First-principles data

With MACE-MPA-0 (machine-learned potential), we obtain for Ba2PdO3 (Immm) a cell volume V (12 atoms) of 218.0 Å³ and a volume per atom of 18.17 Å³.
With HSEsol, we obtain for Sr2SiSe4 (P2_1/m) a cell volume V (14 atoms) of 379.1 Å³ and a volume per atom of 27.08 Å³.
Calculations on 4H-silicon carbide (P6_3mc) with r²SCAN yield a cell volume V (Z = 4) of 83.04 Å³.
Calculations on PrLuSe3 (Cmcm) with GGA-PBE yield a cell volume V of 533.6 Å³, a number of atoms in the cell of 20 and a volume per atom of 26.68 Å³.
With r²SCAN, we obtain for cubic aluminum antimonide a cell volume V of 235.0 Å³ and a number of formula units Z of 4.
With GGA-PBEsol, we obtain for TiTaNbC3 (P3m1) a cell volume V (Z = 1) of 63.89 Å³.
Calculations on Au2Pb3 (P6_3/mmc) with HSE06 yield a cell volume V of 270.7 Å³, a number of formula units Z of 2 and a volume per atom of 27.07 Å³.
Calculations on Ta2RuB2 (P4/mbm) with r²SCAN yield a cell volume V of 117.7 Å³ and a number of atoms in the cell of 10.
With GGA-PBEsol, we obtain for L12 Pd3Sn (Pm-3m) a cell volume V (Z = 1) of 62.79 Å³ and a volume per atom of 15.70 Å³.
Calculations on Ti3Pt3Ge2Si (Imm2) with GGA-PBEsol yield a cell volume V of 306.8 Å³ and a number of formula units Z of 2.
With MACE-MPA-0 (machine-learned potential), we obtain for FeCoPd2 (I-4m2) a cell volume V (8 atoms) of 110.0 Å³.
Calculations on BaSr3Hf4Ge4O20 (P2) with r²SCAN yield a cell volume V (32 atoms) of 454.4 Å³ and a volume per atom of 14.20 Å³.
With MACE-MPA-0 (machine-learned potential), we obtain for In2PCl (Pmn2_1) a cell volume V (Z = 2) of 205.2 Å³.
Calculations on Fr3SbTe3 (P2_13) with r²SCAN+D4 yield a cell volume V (Z = 4) of 1489 Å³.
With EAM (force field), we obtain for NiAgAl2 (Fm-3m) a cell volume V of 254.4 Å³ and a number of formula units Z of 4.
Calculations on Mg5Au (P4/mmm) with SCAN yield a cell volume V of 124.3 Å³ and a number of formula units Z of 1.
With r²SCAN, we obtain for Mn4GaAl (Cmmm) a cell volume V of 136.0 Å³ and a number of formula units Z of 2.
With HSEsol, we obtain for Na2ThP2 (P-3m1) a cell volume V of 120.0 Å³ and a number of atoms in the cell of 5.
With r²SCAN, we obtain for PbC4NH5S2 (P-1) a cell volume V (Z = 2) of 341.9 Å³.
Calculations on graphitic zinc oxide with r²SCAN yield a cell volume V of 45.28 Å³ and a number of atoms in the cell of 4.
Calculations on YScPt4Al2 (P-6m2) with r²SCAN yield a cell volume V of 142.5 Å³ and a number of formula units Z of 1.
With r²SCAN, we obtain for SrMg2Au (Cmcm) a cell volume V (Z = 4) of 419.4 Å³.
With r²SCAN-L, we obtain for TiAg (R-3m) a cell volume V (hexagonal axes) of 103.4 Å³, a number of formula units Z of 3 and a volume per atom of 17.23 Å³.
With r²SCAN, we obtain for LiCrS2 (P-3m1) a cell volume V of 62.80 Å³, a number of formula units Z of 1 and a volume per atom of 15.70 Å³.